{"formula": "VNbSn2O8F2", "sg": "Cm, no. 8", "xc": "HSE", "unit cell volume (28 atoms) [Å³]": 451.8}
{"formula": "SnY2Sb", "sg": "Cmcm, no. 63", "xc": "r²SCAN", "unit cell volume [Å³]": 461.4, "number of atoms in the cell": 16}